First-principles data

With r2SCAN meta-GGA, we obtain for O₆Ra₄Th [#167] a unit cell volume (hexagonal axes) of 1420 Å³ and a number of atoms in the cell of 66.